First-principles data

orthorhombic Li$_{3}$NaS$_{2}$Se$_{2}$Zr (Cmm2, No. 35) by r2SCAN+SOC → unit cell volume (Z = 2) 469.6 Å³
rhombohedral LiNbO$_{6}$Sr$_{3}$ (R-3c, No. 167) by PW91 → unit cell volume (hexagonal axes, 66 atoms) 946.8 Å³